Computed values

compound; theory; remark; ρ [g/cc]; Young's modulus E [GPa]; average cation CN; mean nearest-neighbour bond distance [angstrom]; formation energy per atom (E_form) [eV per atom]
amorphous SiO2-ZrO2-TiO2 (molar ratio 77:12:11); r²SCAN+rVV10; a learned potential made the glass; 2.645; 69.652; 4.219; 1.708; -3.056